Calculated properties

NaGe3P3(110) surface (Pmc2_1), P termination above Na, from the bulk band edges by r²SCAN → surface IP 4.84 eV
Ga2AlAsTe3(001) surface (Cm), half a layer of Ga termination above Te, from the bulk band edges by r2SCAN+rVV10 → surface IP 5.09 eV
MgZn3SSe3(010) surface (Cm), 8.0 Å thick by r²SCAN → surface IP 6.27 eV
AgMoO2(PO4) (P21/c), (001) surface, ending in Ag (out of AgO2) over half a plane of O, O, 2 O (out of AgO2) and AgMo2OP, from the bulk band edges by HSE06 → surface IP 7.51 eV
Sr3ZnNb2O9(10-11) surface (P-3m1), half a layer of ZnO2 termination above SrO, from the bulk band edges by HSE06 → surface IP 6.69 eV
wurtz-stannite AgCd2GaSe4 (Pmn21), (100) surface, ending in AgGaSe2 over Se, from the bulk band edges by HSE06 → surface IP 6.12 eV
Y3ScO6 (Ia-3), (110) surface, ending in YO2 over Sc2O2, from the bulk band edges by HSE06 → surface IP 6.40 eV
BaCa2P2(10-10) surface (P-3m1), half a layer of Ba termination above CaP, from the bulk band edges by HSE06 → surface IP 3.27 eV
Sr2GeO4 (P-3m1), (02-21) surface by r²SCAN → surface IP 5.26 eV
InGa2Al2Sb5(010) surface (Cm), 4.4 Å thick by r²SCAN → surface IP 5.17 eV
CuTaS3(102) surface (Pnma), S termination above S, from the bulk band edges by HSE06 → surface IP 6.34 eV
Ba2InSn (P21/m), (100) surface, ending in Sn over Ba, from the bulk band edges by r²SCAN → surface IP 3.12 eV
Sr2PbN2(001) surface (P4_2/mbc) by r²SCAN → surface IP 3.39 eV
LT-ZrMo2O8(110) surface, O termination above O, O and Mo, from the bulk band edges by HSE06 → surface IP 10.13 eV
NbO(AsO4) (P4/n), (001) surface by r²SCAN → surface IP 9.30 eV
Cs2PdI2Br4(101) surface (I4/mmm), half a layer of I termination above I, from the bulk band edges by r2SCAN+rVV10 → surface IP 6.00 eV
SeS (P1), (001) surface, ending in half a plane of Se over Se, S and Se, from the bulk band edges by HSE06 → surface IP 5.61 eV
lonsdaleite Si(0001) surface, Si termination above Si, from the bulk band edges by r²SCAN → surface IP 4.72 eV; vs lab value: Si (Fd-3m): surface ionisation energy 5.188 eV (single crystal)
Bi2Sb2S3Se3, neutral V_Se center (next to 3 Bi and 2 Sb) in a sheet, supercell size: 30 atoms by PBEsol (remark: doubtful: it relaxed to a cell whose proportions differ from the given one's by over 8%) → IP 5.30 eV
SnS2(0001) surface (R-3m) by r2SCAN+rVV10 → surface IP 7.08 eV; vs lab value: SnS2 (P-3m1): surface ionisation energy 6.54 eV
Cu-MOF-74 (C8H2Cu2O6), (02-21) surface, O termination above 2 O (out of HCO2), HC (out of HCO2) and Cu, from the bulk band edges by HSE06 → surface IP 6.93 eV
SiAsS, nanosheet by HSE06 → IP 6.06 eV
Sr2SbBr(101) surface (I4_1/amd), 11.6 Å thick by PBEsol → surface IP 2.99 eV
MnInF3(010) surface (P-1), 2 F termination above Mn, from the bulk band edges by r2SCAN+U+rVV10 → surface IP 4.36 eV
BaMg2F6(100) surface (P4/mmm), half a layer of BaF2 termination above Mg2F4, from the bulk band edges by HSE06 → surface IP 8.94 eV
SnS(001) surface (P4/nmm), 17.2 Å thick by HISS+SOC → surface IP 4.72 eV; vs lab value: SnS (Pnma): surface ionisation energy 4.71 eV (single crystal, 300 K, XPS)
chalcopyrite ZnSiSb2(110) surface, 12.8 Å thick by r2SCAN+D4 → surface IP 4.84 eV
RbBa2TaO5 (Immm), (100) surface, 4.0 Å film by HSE03 → surface IP 4.28 eV
CaZnSbF(102) surface (P4/nmm), ZnF termination above Sb, from the bulk band edges by r²SCAN → surface IP 3.76 eV
WMoS2Te2 (P2/m), nanosheet, N = 2 layers by HSE06+D3 → surface IP 6.21 eV
Sc6IrO12(11-20) surface (R-3), Sc termination above O, from the bulk band edges by r²SCAN → surface IP 4.76 eV
C16H15CdClN2O2S (P-1), (010) surface, ending in H over H (out of CH), C (out of CH), H, 3 H, H and 3 C, from the bulk band edges by r2SCAN+rVV10 → surface IP 4.95 eV